PuPdPt2 (space group P4/mmm)
functional: r²SCAN
magnetization M: 0.00 μB per atom

Sr2PtAg (space group P21/m)
functional: r²SCAN
R at λ = 450 nm: 39 %
R at λ = 550 nm: 46 %
R at λ = 633 nm: 52 %
R at λ = 650 nm: 51 %

LaGdO2Te (space group I4mm)
functional: r²SCAN
energy offset ΔE to the next same-spin valence band: 0.04 eV

L12 LiAl3, spin-orbit: if heavy
functional: anisotropic Eliashberg theory in r2SCAN
r2SCAN superconducting critical temperature from the anisotropic Eliashberg equations with any spin–orbit coupling (SOC) correction applied: 0.3 K

TiNi6Sn (space group P4/mmm)
functional: r²SCAN
400–700 nm absorption cross section per volume of a sphere in water in the small-particle limit: 13 μm²/μm³
700–1350 nm absorption cross section per volume of a sphere in water in the small-particle limit: 2.5 μm²/μm³

a-InZnOx (In:Zn = 65:35)
functional: r2SCAN+rVV10
remark: a learned potential made the glass; this method failed its lab check; its conductivities tend to be low
κAF(100 K): 0.472 W/(m K)
κAF(150 K): 0.614 W/(m K)
κAF(200 K): 0.709 W/(m K)
κAF(250 K): 0.773 W/(m K)
κAF(400 K): 0.867 W/(m K)
κAF(500 K): 0.894 W/(m K)

B2 CoGa (space group Pm-3m)
functional: r²SCAN
highest lattice vibrational frequency: 288 cm⁻¹
DOS-weighted average phonon frequency ωav: 194 cm⁻¹
Debye temperature from the first moment of the phonon density of states: 373 K
width of the widest forbidden frequency range between phonon bands: 0 cm⁻¹
vibrational zero-point energy: 36.1 meV atom⁻¹
specific heat at constant volume at 298 K: 0.359 kJ/(kg K)

NiCu2 (space group P-3m1)
functional: RPA@r2SCAN
formation enthalpy: 0.01 eV atom⁻¹

CoSb2O6 (space group P42/mnm), neutral O vacancy, site 8j at 0.3 0.3 0.33, O-rich
functional: r2SCAN+U
net magnetic moment change Δμ: 0.0 μB

Ti2GeO6(0 0 1) (space group P42/mnm), 17.6 Å film
functional: LDA
computed VBM–CBM gap: 1.26 eV

KSrHgBi (space group F-43m)
functional: r2SCAN+rVV10
hull distance: 0.0 meV atom⁻¹
crystal binding energy relative to isolated atoms: 2.25 eV atom⁻¹
theoretical density: 6.65 g/cm^3
ΔEf with SOC: -0.702 eV atom⁻¹

CoRh4Ir5 (space group P4/mmm)
functional: r²SCAN
nearest-neighbour Co–Ir distance: 2.59 Å
distance between nearest iridium atoms: 2.69 Å
distance between nearest rhodium atoms: 2.69 Å